With r²SCAN+rVV10, we obtain for amorphous Ag25Se75 (remark: a learned potential made the glass) a lattice vibrational entropy at 300 K of 5.50 k_B per atom and a zero-point vibrational energy (ZPVE) of 21.5 meV per atom.

With r²SCAN+rVV10, we obtain for amorphous In74Zn26 oxide (remark: a learned potential made the glass) a lattice vibrational entropy at 300 K of 2.77 k_B per atom and a zero-point vibrational energy (ZPVE) of 58.7 meV per atom.

Calculations on melt-quenched amorphous Si-O-N (N/(N+O) = 0.37) with r²SCAN+rVV10 (remark: a learned potential made the glass) yield a lattice vibrational entropy at 300 K of 1.44 k_B per atom and a zero-point vibrational energy (ZPVE) of 107 meV per atom.

With r²SCAN+rVV10, we obtain for melt-quenched amorphous Si-Zr-O-N (cation ratio Si:Zr = 78:22, N/(N+O) = 0.55) (remark: a learned potential made the glass) a lattice vibrational entropy at 300 K of 1.55 k_B per atom and a zero-point vibrational energy (ZPVE) of 100 meV per atom.

With r²SCAN+rVV10, we obtain for amorphous B42Si30N19O9 at 2.638 g/cm³ (remark: a learned potential made the glass) a lattice vibrational entropy at 300 K of 1.36 k_B per atom and a zero-point vibrational energy (ZPVE) of 107 meV per atom.

Calculations on melt-quenched amorphous Sb–S (38 at.% Sb and 62 at.% S) with r²SCAN+rVV10 yield a lattice vibrational entropy at 300 K of 4.38 k_B per atom and a zero-point vibrational energy (ZPVE) of 32.8 meV per atom.

Calculations on amorphous Zr69Ca19B7P5 with DFT (r2SCAN) (remark: a learned potential made the glass; the alloy has partly unmixed) yield a lattice vibrational entropy at 300 K of 4.45 k_B per atom and a zero-point vibrational energy (ZPVE) of 29.1 meV per atom.

Calculations on melt-quenched amorphous Ge–As–Se (45 at.% Ge, 17 at.% As and 38 at.% Se) with r²SCAN+rVV10 (remark: a learned potential made the glass) yield a lattice vibrational entropy at 300 K of 4.63 k_B per atom and a zero-point vibrational energy (ZPVE) of 28.0 meV per atom.

With r²SCAN+rVV10, we obtain for melt-quenched amorphous Ge–Sb–Se (22 at.% Ge, 22 at.% Sb and 56 at.% Se) (remark: a learned potential made the glass) a lattice vibrational entropy at 300 K of 5.11 k_B per atom and a zero-point vibrational energy (ZPVE) of 24.6 meV per atom.

With r²SCAN+rVV10, we obtain for melt-quenched amorphous Ge–Se–S (8 at.% Ge, 9 at.% Se and 83 at.% S) (remark: a learned potential made the glass) a lattice vibrational entropy at 300 K of 4.01 k_B per atom and a zero-point vibrational energy (ZPVE) of 41.4 meV per atom.

Calculations on melt-quenched amorphous Si-B-O-N (cation ratio Si:B = 58:42, N/(N+O) = 0.36) with r²SCAN+rVV10 (remark: a learned potential made the glass) yield a lattice vibrational entropy at 300 K of 1.42 k_B per atom and a zero-point vibrational energy (ZPVE) of 118 meV per atom.

With DFT (r2SCAN), we obtain for a-Ga–Fe–Co (75 at.% Ga, 18.8 at.% Fe and 6.2 at.% Co) (remark: a learned potential made the glass) a lattice vibrational entropy at 300 K of 4.40 k_B per atom and a zero-point vibrational energy (ZPVE) of 29.2 meV per atom.

With r²SCAN+rVV10, we obtain for melt-quenched amorphous SiCN (atomic ratio Si:C:N = 89:6:5, mass density 2.272 g cm⁻³) (remark: a learned potential made the glass) a lattice vibrational entropy at 300 K of 2.30 k_B per atom and a zero-point vibrational energy (ZPVE) of 64.8 meV per atom.

Calculations on melt-quenched amorphous hafnium silicon oxide (Hf0.91Si0.09O2) with r²SCAN+rVV10 (remark: a learned potential made the glass) yield a lattice vibrational entropy at 300 K of 2.39 k_B per atom and a zero-point vibrational energy (ZPVE) of 70.7 meV per atom.

Calculations on melt-quenched amorphous As–Te–S (20 at.% As, 53 at.% Te and 27 at.% S) with r²SCAN+rVV10 (remark: a learned potential made the glass) yield a lattice vibrational entropy at 300 K of 5.28 k_B per atom and a zero-point vibrational energy (ZPVE) of 25.2 meV per atom.

Calculations on melt-quenched amorphous Ga–Ge–Se (5 at.% Ga, 20 at.% Ge and 75 at.% Se) with r²SCAN+rVV10 (remark: a learned potential made the glass) yield a lattice vibrational entropy at 300 K of 4.90 k_B per atom and a zero-point vibrational energy (ZPVE) of 27.7 meV per atom.

With r²SCAN+rVV10, we obtain for melt-quenched amorphous Si-O-N (N/(N+O) = 0.16) (remark: a learned potential made the glass; the cells have voids) a lattice vibrational entropy at 300 K of 1.55 k_B per atom and a zero-point vibrational energy (ZPVE) of 106 meV per atom.

With r²SCAN+rVV10, we obtain for amorphous Hf33La26Al24Y17 oxide (remark: a learned potential made the glass) a lattice vibrational entropy at 300 K of 2.49 k_B per atom and a zero-point vibrational energy (ZPVE) of 66.6 meV per atom.

Calculations on amorphous Sb27Ge5Te56S12 with r²SCAN+rVV10 (remark: a learned potential made the glass) yield a lattice vibrational entropy at 300 K of 5.75 k_B per atom and a zero-point vibrational energy (ZPVE) of 20.2 meV per atom.

With r²SCAN+rVV10, we obtain for amorphous Si71Y20La9 oxynitride with 32% N (remark: a learned potential made the glass) a lattice vibrational entropy at 300 K of 1.84 k_B per atom and a zero-point vibrational energy (ZPVE) of 93.8 meV per atom.

Calculations on amorphous Al54Y31Si15 oxide with r²SCAN+rVV10 (remark: a learned potential made the glass) yield a lattice vibrational entropy at 300 K of 1.91 k_B per atom and a zero-point vibrational energy (ZPVE) of 84.1 meV per atom.

Calculations on amorphous Fe57B32Si11 with DFT (r2SCAN) (remark: a learned potential made the glass) yield a lattice vibrational entropy at 300 K of 2.57 k_B per atom and a zero-point vibrational energy (ZPVE) of 59.0 meV per atom.

Calculations on a-W–Mg (71 at.% W and 29 at.% Mg) with DFT (r2SCAN) (remark: a learned potential made the glass; the alloy has partly unmixed; some cells are partly ordered) yield a lattice vibrational entropy at 300 K of 4.23 k_B per atom and a zero-point vibrational energy (ZPVE) of 30.1 meV per atom.

Calculations on melt-quenched amorphous indium aluminum oxide (Al/(In+Al) = 0.38) with r²SCAN+rVV10 (remark: a learned potential made the glass) yield a lattice vibrational entropy at 300 K of 2.32 k_B per atom and a zero-point vibrational energy (ZPVE) of 71.5 meV per atom.

With DFT (r2SCAN), we obtain for a-TiZr (atomic ratio Ti:Zr = 50:50) (remark: a learned potential made the glass) a lattice vibrational entropy at 300 K of 4.32 k_B per atom and a zero-point vibrational energy (ZPVE) of 28.6 meV per atom.

Calculations on amorphous Al47Hf39Si14 oxide with r²SCAN+rVV10 (remark: a learned potential made the glass) yield a lattice vibrational entropy at 300 K of 1.94 k_B per atom and a zero-point vibrational energy (ZPVE) of 83.3 meV per atom.

Calculations on melt-quenched amorphous Ge–As–Te–S (40 at.% Ge, 10 at.% As, 43 at.% Te and 7 at.% S) with r²SCAN+rVV10 (remark: a learned potential made the glass) yield a lattice vibrational entropy at 300 K of 5.16 k_B per atom and a zero-point vibrational energy (ZPVE) of 24.1 meV per atom.

With r²SCAN+rVV10, we obtain for amorphous Hf71Ta12Al10Zr7 oxide (remark: a learned potential made the glass) a lattice vibrational entropy at 300 K of 2.36 k_B per atom and a zero-point vibrational energy (ZPVE) of 70.2 meV per atom.

With r²SCAN+rVV10, we obtain for an amorphous solid of 13.0% La2O3, 24.0% B2O3, 10.0% SiO2, 53.0% MgO by moles (remark: a learned potential made the glass) a lattice vibrational entropy at 300 K of 2.00 k_B per atom and a zero-point vibrational energy (ZPVE) of 92.0 meV per atom.

Calculations on melt-quenched amorphous SiYBOx (Si:Y:B = 56:31:13) with r²SCAN+rVV10 (remark: a learned potential made the glass) yield a lattice vibrational entropy at 300 K of 1.91 k_B per atom and a zero-point vibrational energy (ZPVE) of 95.0 meV per atom.

With r²SCAN+rVV10, we obtain for melt-quenched amorphous HfBiSiOx (Hf:Bi:Si = 54:28:18) (remark: a learned potential made the glass) a lattice vibrational entropy at 300 K of 2.61 k_B per atom and a zero-point vibrational energy (ZPVE) of 68.9 meV per atom.

Calculations on melt-quenched amorphous Si-Ca-B-O-N (cation ratio Si:Ca:B = 68:20:12, N/(N+O) = 0.08) with r²SCAN+rVV10 (remark: a learned potential made the glass) yield a lattice vibrational entropy at 300 K of 1.79 k_B per atom and a zero-point vibrational energy (ZPVE) of 101 meV per atom.